Task: estimate the vdW-DF2 result for a two-dimensional (2D) nanosheet of SbSe$_{2}$ [P$\bar{3}$m1, trigonal] (2-layer-thick film).
Answer: energy of cleavage 0.33 J/m2

Task: estimate the BEEF-vdW result for a two-dimensional (2D) nanosheet of ordered Zr$_{0.5}$Ti$_{0.5}$S$_{2}$ [P2/m, monoclinic] (2-layer-thick film).
Answer: energy of cleavage 0.23 J/m2

Q: What does r²SCAN+rVV10 give for a sheet of W2SeTe3 [P21/m] (1 layer)?
A: The energy of cleavage is 0.35 J/m2.

Task: estimate the r²SCAN+D3(BJ) result for a sheet of Bi3S4 [R-3m] (1 layer).
Answer: energy of cleavage 0.30 J/m2

Task: estimate the r²SCAN+D3(BJ) result for a two-dimensional (2D) nanosheet of MgSn$_{7}$O$_{8}$ [Amm2, orthorhombic] (1 ML).
Answer: energy of cleavage 0.46 J/m2

Task: estimate the PET-MAD-S 1.6+D3(BJ) (machine-learned potential) result for a two-dimensional (2D) nanosheet of NiO$_{2}$ [P6$_{3}$mc, hexagonal] (4-layer-thick film).
Answer: energy of cleavage 0.33 J/m2

Task: estimate the r²SCAN+D3(BJ)+SOC result for a two-dimensional (2D) nanosheet of InBiS [C2/m, monoclinic] (1 ML).
Answer: energy of cleavage 0.35 J/m2

Task: estimate the optB88-vdW result for a sheet of Ta2WMoO11 [R3m] (1 layer).
Answer: energy of cleavage 0.69 J/m2